Calculated properties

crystal & symmetry & theory & result \\
\hline
GaY2SbO7 & No. 74 & r2SCAN & unit-cell volume 528.9 Å³; number of formula units Z 4 \\
intermetallic WMn2 & No. 227 & PBE & volume of the unit cell (24 atoms) 297.8 Å³ \\
Mn4Ce4Si3Ge & No. 107 & HSEsol & cell volume 428.5 Å³; number of atoms in the cell 24 \\
In3GaN3Sb & Pmm2 & MACE-MPA-0 (machine-learned potential) & cell volume 144.4 Å³; number of formula units Z 1 \\